monoclinic LaTaO4 was studied in r²SCAN, where its density equals 7.46 g cm⁻³, its formation energy ΔEcp relative to the most competing phases equals 96 meV/atom and its cohesive energy (E_coh) equals 7.30 eV per atom.
Fe4Co9Al3 in Pm-3m was studied in OFR2, where its density equals 7.75 g cm⁻³ and its D(EF) equals 0.40 per eV per atom.
Within r2SCAN+rVV10, amorphous Al64Si29La7 oxynitride with 22% N (remark: a learned potential made the glass) is found to have a density of 3.312 g cm⁻³, an E of 147.432 GPa, an average cation CN of 4.461, a mean bond length of 1.871 Å and a formation energy of -2.720 eV per atom.
Ag2(NO3)Cl in Pnma was studied in r²SCAN, where its density equals 4.99 g cm⁻³.
Within r²SCAN, Ba2Ag6As5 in No. 139 is found to have a density of 7.28 g cm⁻³.
Within r2SCAN+rVV10, ordered AgTe0.5Se1.5 in No. 9 is found to have a density of 7.05 g cm⁻³.
Within r2SCAN+rVV10, MnFeTe4 in No. 10 is found to have a density of 6.76 g cm⁻³.
Y3CuSn2 in No. 62 was studied in r2SCAN+rVV10, where its density equals 6.12 g cm⁻³, its formation energy ΔEcp relative to the most competing phases equals 30 meV/atom, its cohesive energy (E_coh) equals 4.77 eV per atom and its D(EF) equals 0.59 per eV per atom.
a-SiO2–B2O3–MgO (77.4 mol% SiO2, 7.5 mol% B2O3, 15.1 mol% MgO) was studied in r2SCAN+rVV10 (remark: a learned potential made the glass), where its density equals 2.320 g cm⁻³, its E equals 65.763 GPa, its average cation CN equals 3.935, its mean bond length equals 1.652 Å and its formation energy equals -2.904 eV per atom.
Ti2NbO6 in P-31m was studied in r²SCAN, where its density equals 4.93 g cm⁻³, its formation energy ΔEcp relative to the most competing phases equals 52 meV/atom, its cohesive energy (E_coh) equals 6.73 eV per atom and its D(EF) equals 0.52 per eV per atom.
AgMg2GaS4 in No. 121 was studied in r2SCAN+rVV10, where its density equals 3.36 g cm⁻³, its formation energy ΔEcp relative to the most competing phases equals 27 meV/atom and its cohesive energy (E_coh) equals 3.90 eV per atom.
Within HSE, HfGeO4 in No. 12 is found to have a density of 6.801 g cm⁻³, a mean NN distance of 1.832 Å, a lattice parameter a of 12.00 Å, a b lattice parameter of 3.865 Å, a cell parameter along the c axis of 7.136 Å and a lattice angle β of the conventional cell of 111.6 °.
a-Si0.79Sr0.14Ba0.07O1.42N0.25 was studied in r2SCAN+rVV10 (remark: a learned potential made the glass), where its density equals 3.048 g cm⁻³, its E equals 82.229 GPa, its average cation CN equals 4.617, its mean bond length equals 1.981 Å and its formation energy equals -2.747 eV per atom.
Within r2SCAN+rVV10, SrTa2N4 in No. 63 is found to have a density of 9.64 g cm⁻³, a formation energy ΔEcp relative to the most competing phases of -24 meV/atom and a cohesive energy (E_coh) of 6.75 eV per atom.
Within r²SCAN, CrRu2Ir in No. 63 is found to have a density of 13.68 g cm⁻³, a formation energy ΔEcp relative to the most competing phases of 27 meV/atom, a cohesive energy (E_coh) of 5.90 eV per atom and a D(EF) of 0.71 per eV per atom.
Within r²SCAN, MgGa2SnO6 in Pna21 is found to have a density of 5.66 g cm⁻³ and a cohesive energy (E_coh) of 4.96 eV per atom.